DFT-HSE06 run on Zn3HgS4 (Amm2) finished: enthalpy of mixing ΔH_mix from the P42/mnm end members ZnS and HgS = 20.33 meV/atom